Calculated properties

Q: What does phonons alone in r²SCAN, at 300 K give for monoclinic LaNiZn$_{11}$ (space group C2/m)?
A: The electron λ$_{mfp}$ (300 K, r2SCAN) is 6.7 nm.

Q: What does phonons alone in r²SCAN, at 300 K give for tetragonal Zr$_4$CuAs (space group I422)?
A: The electron λ$_{mfp}$ (300 K, r2SCAN) is 2.4 nm.

Q: What does phonons alone in r²SCAN, at 300 K give for trigonal Mg$_2$ZrN$_2$ (space group P$\bar{3}$m1)?
A: The electron λ$_{mfp}$ (300 K, r2SCAN) is 14.8 nm.